Simulation summary

compound, symmetry, case, method, result, measured
Ti3Co2Si3, Cmcm, +1.2% uniaxial strain parallel to [010], r²SCAN, unit cell dimension a 3.648 angstrom; b lattice parameter 9.738 angstrom; lattice constant c 12.16 angstrom; density ρ 5.317 g cm⁻³; average nearest-neighbor distance 2.355 angstrom; d_min(Co–first shell) 2.203 angstrom, -
CaNi3Sn4O12, Im-3, -, PBE+U, unit cell dimension a 7.791 angstrom, -
Rb2CaCl2I2, I4/mmm, -, r²SCAN, unit cell dimension a 5.385 angstrom; lattice constant c 18.59 angstrom; density ρ 3.302 g cm⁻³; average nearest-neighbor distance 3.088 angstrom, -
Ca2MoO4, I4/mmm, -, r²SCAN, unit cell dimension a 3.846 angstrom; lattice constant c 12.29 angstrom; density ρ 4.385 g cm⁻³; average nearest-neighbor distance 2.052 angstrom, -
Ba2CuAuO4, P4/mmm, -, r²SCAN, unit cell dimension a 3.829 angstrom; lattice constant c 9.183 angstrom; density ρ 7.390 g cm⁻³; average nearest-neighbor distance 2.152 angstrom; mean bond length at the Cu site for 4-fold coordination 1.914 angstrom, -
Ge7Si5, Pm, -, r²SCAN, unit cell dimension a 5.559 angstrom; b lattice parameter 3.939 angstrom; lattice constant c 11.83 angstrom, -
rubidium-intercalated graphite (RbC8), -, -, rVV10, unit cell dimension a 4.970 angstrom; b lattice parameter 8.607 angstrom; lattice constant c 22.855 angstrom, "a = 4.95, c = 22.78 Å (on the paper's own axes)"
TiAlMo12, P2/m, at 12 GPa, r²SCAN, unit cell dimension a 6.778 angstrom; b lattice parameter 4.376 angstrom; lattice constant c 7.581 angstrom; density ρ 9.762 g cm⁻³; average nearest-neighbor distance 2.639 angstrom; d_min(Mo–first shell) 2.621 angstrom, -